Simulation summary

According to r2SCAN+U+rVV10, TiOI [Pmmn] has an EFG tensor eigenvalue Vzz for Ti of -0.90 ×10²¹ V/m², an asymmetry parameter of the electric field gradient at Ti of 0.30, an abs(CQ) for Ti of 5.36 MHz, a highest-frequency Ti NQR line of 1.14 MHz, an EFG tensor eigenvalue Vzz for O of -2.23 ×10²¹ V/m² and an asymmetry parameter of the electric field gradient at O of 0.71.
According to DFT (r2SCAN), YNiIn6 [P4/mmm] has an EFG tensor eigenvalue Vzz for Y of 5.56 ×10²¹ V/m², an asymmetry parameter of the electric field gradient at Y of 0.00, an EFG tensor eigenvalue Vzz for Ni of 0.61 ×10²¹ V/m², an asymmetry parameter of the electric field gradient at Ni of 0.00, an abs(CQ) for Ni of 2.38 MHz and a highest-frequency Ni NQR line of 1.19 MHz.